amorphous (Hf0.76Ti0.14Zr0.1)O2 was studied in r2SCAN+rVV10 (remark: a learned potential made the glass), where its ρ equals 8.333 g/cm³, its Young's modulus equals 150.473 GPa, its ⟨CN_cation⟩ equals 6.332, its average nearest-neighbor bond length equals 2.091 Å and its formation energy per atom equals -3.664 eV/atom.
Nb2CrMn (P4/mmm, tetragonal) was studied in r²SCAN, where its Nb 4d contribution to N(EF) in states per eV per Nb atom equals 0.25, its Cr 3d contribution to N(EF) in states per eV per Cr atom equals 0.58 and its Mn 3d contribution to N(EF) in states per eV per Mn atom equals 0.41.
Within r2SCAN + SOC, free carriers (electrons) in Cs3PtH5 (P4/mbm, tetragonal) is found to have a S at carrier concentration 1e+18 cm⁻³ and T = 600 K of -633 uV/K, a S at carrier concentration 1e+19 cm⁻³ and T = 600 K of -435 uV/K, a S at carrier concentration 1e+20 cm⁻³ and T = 600 K of -242 uV/K and a S at carrier concentration 1e+21 cm⁻³ and T = 600 K of -81 uV/K.
Within HSE06, Hf2InC (R3m, rhombohedral) is found to have an atomic volume of 17.7 Å³/atom.